DFT results

intermetallic Li4Y5Tl4 (I4/m) / DFT-r2SCAN / saturation magnetization 0.044 T / Fermi-level spin polarization 58 %
actinium zinc iron oxide Ac3ZnFe2O9 (P-3m1) / r²SCAN+U / saturation magnetization 0.56 T / Fermi-level spin polarization 100 %
sodium vanadium selenide NaV5Se8 (Cm) / DFT-r2SCAN / saturation magnetization 0.40 T
intermetallic Sr2LaNi9 (R-3m) / DFT-r2SCAN / saturation magnetization 0.15 T / Fermi-level spin polarization -44 %
Rb3PuNb2O8 (P-3m1) / DFT-r2SCAN / saturation magnetization 0.22 T
Cs2CrCl4 (I4/mmm) / r²SCAN+rVV10 / saturation magnetization 0.22 T / Fermi-level spin polarization 100 %
Tl3U2NpSe6 (C2/m) / r²SCAN+rVV10 / saturation magnetization 0.32 T
Ba2Ni5Ga4 (Fmmm) / DFT-r2SCAN / saturation magnetization 0.033 T / Fermi-level spin polarization -10 %
intermetallic LaZn (Cmcm) / DFT-r2SCAN / saturation magnetization 0.057 T / Fermi-level spin polarization 3 %
lithium magnesium vanadium fluoride LiMgVF6 (P4_2nm) / r²SCAN+U / saturation magnetization 0.24 T
rubidium indium neptunium chloride RbIn2NpCl6 (R3) / r²SCAN+U / saturation magnetization 0.13 T
sodium copper chromium sulfide Na2Cu2CrS4 (Cm) / DFT-r2SCAN / saturation magnetization 0.18 T / Fermi-level spin polarization 68 %
thallium copper plutonium selenide TlCuPuSe3 (Cmcm) / r²SCAN+rVV10 / saturation magnetization 0.30 T
ZrNi4As2 (P42/mnm) / DFT-r2SCAN / saturation magnetization 0.072 T / Fermi-level spin polarization -9 %
EuAsO2I (P21/m) / DFT-r2SCAN / saturation magnetization 0.73 T
RbLaPuBr6 (P-31c) / r²SCAN+U / saturation magnetization 0.18 T
Nb3 O24 P6 Ti1 (P1) / r²SCAN+U / saturation magnetization 0.024 T
zinc indium fluoride Zn2InF8 (P-1) / r²SCAN+rVV10 / saturation magnetization 0.084 T
intermetallic Zr2Rh3Sn2 (R3m) / DFT-r2SCAN / saturation magnetization 0.089 T / Fermi-level spin polarization 97 %
scandium chromium cobalt boride Sc2CrCo5B2 (P4/mbm) / DFT-r2SCAN / saturation magnetization 0.060 T / Fermi-level spin polarization 57 %
intermetallic Sc5Pt (C2/m) / DFT-r2SCAN / saturation magnetization 0.10 T / Fermi-level spin polarization 37 %
Mn1 Sb1 Se1 (P2_1/c) / DFT-r2SCAN / saturation magnetization 0.65 T / Fermi-level spin polarization 97 %
silver copper nickel oxide Ag2CuNiO4 (P2/m) / r²SCAN+U / saturation magnetization 0.12 T / Fermi-level spin polarization -72 %
lithium yttrium neptunium telluride Li4Y3NpTe8 (R-3m) / r²SCAN+rVV10 / saturation magnetization 0.10 T
Ge1 Pu1 S4 Tl1 (P-1) / r²SCAN+rVV10 / saturation magnetization 0.33 T
CaNpTiO6 (P-31c) / DFT-r2SCAN / saturation magnetization 0.095 T
Am1 Cs2 F4 O2 (C2/m) / DFT-r2SCAN / saturation magnetization 0.19 T
intermetallic Ba3ZnIn (P2_1/c) / DFT-r2SCAN / saturation magnetization 0.012 T / Fermi-level spin polarization 13 %
intermetallic BaMg2RhIn (P4/mmm) / DFT-r2SCAN / saturation magnetization 0.039 T / Fermi-level spin polarization 34 %
B2 Co1 O6 Si1 (R-3) / r²SCAN+U / saturation magnetization 0.42 T
Fe1 Li4 Ni3 O16 P4 (Pm) / r²SCAN+U / saturation magnetization 0.084 T
intermetallic FeNi14Ru (Amm2) / DFT-r2SCAN / saturation magnetization 0.97 T / Fermi-level spin polarization -68 %